DFT results

r2SCAN+rVV10 run on orthorhombic SnSb3 (Pmm2) finished: visible light transmittance of a 10 nm film = 12 %, spectral width of the indefinite-permittivity range = 0.00 eV, interband ε2 averaged over 800–2500 nm = 58
r²SCAN run on monoclinic Y6C2NS3 (C2/m) finished: visible light transmittance of a 10 nm film = 56 %, spectral width of the indefinite-permittivity range = 0.00 eV, interband ε2 averaged over 800–2500 nm = 0.32
r²SCAN run on orthorhombic Ba3Sr3Au4 (Amm2) finished: visible light transmittance of a 10 nm film = 48 %, spectral width of the indefinite-permittivity range = 0.00 eV, interband ε2 averaged over 800–2500 nm = 36
r²SCAN run on hexagonal SrRh3Ge2 (P6/mmm) finished: visible light transmittance of a 10 nm film = 30 %, spectral width of the indefinite-permittivity range = 0.00 eV, interband ε2 averaged over 800–2500 nm = 18
r²SCAN run on hexagonal InNb6Te3Se5 (P-6) finished: visible light transmittance of a 10 nm film = 28 %, spectral width of the indefinite-permittivity range = 0.31 eV, interband ε2 averaged over 800–2500 nm = 9.2
r²SCAN run on orthorhombic La2CuAu (Pmn21) finished: visible light transmittance of a 10 nm film = 37 %, spectral width of the indefinite-permittivity range = 0.00 eV, interband ε2 averaged over 800–2500 nm = 48
r²SCAN run on monoclinic SrLaC4 (C2/m) finished: visible light transmittance of a 10 nm film = 95 %, spectral width of the indefinite-permittivity range = 0.11 eV, interband ε2 averaged over 800–2500 nm = 6.3
r2SCAN+rVV10 run on orthorhombic K2NaSnAs2 (Ibam) finished: visible light transmittance of a 10 nm film = 52 %, spectral width of the indefinite-permittivity range = 0.29 eV, interband ε2 averaged over 800–2500 nm = 2.4
r²SCAN run on tetragonal Ba4RhO6 (I4/mmm) finished: visible light transmittance of a 10 nm film = 82 %, spectral width of the indefinite-permittivity range = 0.65 eV, interband ε2 averaged over 800–2500 nm = 0.51
r²SCAN run on tetragonal Cu4TeSe2S (I-4) finished: visible light transmittance of a 10 nm film = 86 %, spectral width of the indefinite-permittivity range = 0.00 eV, interband ε2 averaged over 800–2500 nm = 20
r²SCAN run on orthorhombic Y2BiWO8 (Cmmm) finished: visible light transmittance of a 10 nm film = 78 %, spectral width of the indefinite-permittivity range = 0.99 eV, interband ε2 averaged over 800–2500 nm = 0.09
r²SCAN run on rhombohedral KZrS2 (R-3m) finished: visible light transmittance of a 10 nm film = 89 %, spectral width of the indefinite-permittivity range = 1.18 eV, interband ε2 averaged over 800–2500 nm = 0.29
r²SCAN run on monoclinic MgHf2Zr3N6 (C2/m) finished: visible light transmittance of a 10 nm film = 67 %, spectral width of the indefinite-permittivity range = 0.00 eV, interband ε2 averaged over 800–2500 nm = 23